## ordered Rb$_{0.5}$K$_{0.5}$EuBi (P4mm)
r²SCAN+rVV10 results
energy offset ΔE to the next same-spin valence band: 0.00 eV
energy separation between the spin-up and spin-down valence-band maxima: 0.91 eV

## C4H5LiO2 (C2/c)
r²SCAN+rVV10 results
theoretical minimum direct band gap: 4.20 eV

## wurtzite CdSe (P63mc), holes
HSE06 + spin-orbit coupling results
maximum PF/τ at 600 K with a Seebeck coefficient of at least 100 μV/K in magnitude: 16 ×10¹⁰ W/(m K² s)

## InSnF3 (Cm)
r²SCAN+rVV10 results
E$_f$: -2.2 eV/atom